Simulation summary

Compound	Space group	Functional	Result
MgZnGa$_4$O$_8$	F$\bar{4}$3m	SevenNet-0 (machine-learned potential)	conventional cell volume 605.0 Å³; number of formula units Z 4; volume per atom 10.80 Å³
tetragonal PtS	-	GGA-PBEsol	conventional cell volume (Z = 2) 73.13 Å³; volume per atom 18.28 Å³
MgTa$_2$O$_6$	Imm2	GGA-PBEsol	conventional cell volume 217.1 Å³; number of atoms in the cell 18
Li$_2$BaP$_2$	I4/mmm	SCAN	conventional cell volume 198.6 Å³; number of atoms in the cell 10
YAlB$_2$O$_6$	R$\bar{3}$	MACE-MPA-0+D3(BJ) (machine-learned potential)	conventional cell volume (hexagonal axes, 30 atoms) 293.9 Å³
Ta2MoCN2	Ama2	SevenNet-l3i5 (machine-learned potential)	conventional cell volume (Z = 4) 276.4 Å³; volume per atom 11.52 Å³
RbGa$_3$S$_5$	P2$_1$/c	r2SCAN+rVV10	conventional cell volume 888.1 Å³; number of formula units Z 4
AgCu$_3$	Pmmm	LDA	conventional cell volume (Z = 1) 48.91 Å³
CaPtGe$_2$Te$_6$	R$\bar{3}$m	r²SCAN	conventional cell volume (hexagonal axes) 841.2 Å³; number of atoms in the cell 30
Hf$_4$C$_2$AsSe	P$\bar{6}$m2	r²SCAN	conventional cell volume (8 atoms) 126.0 Å³
MoGa	P4/nmm	r²SCAN	conventional cell volume (Z = 2) 60.96 Å³
MgZnHfO$_4$	Cm	r²SCAN	conventional cell volume 179.0 Å³; number of formula units Z 2
TiNbP$_2$	R3m	SCAN	conventional cell volume (hexagonal axes, 12 atoms) 188.8 Å³; volume per atom 15.73 Å³
Ti$_3$Ga$_3$Al$_2$	Pmmm	PET-OMAD-S (machine-learned potential)	conventional cell volume (8 atoms) 122.4 Å³
ZrIrIn$_5$	P4/mmm	PET-MAD-S 1.6 (machine-learned potential)	conventional cell volume 153.3 Å³; number of formula units Z 1; volume per atom 21.90 Å³
zinc-blende InAs	-	PBE+D3(BJ)	conventional cell volume 229.9 Å³; number of atoms in the cell 8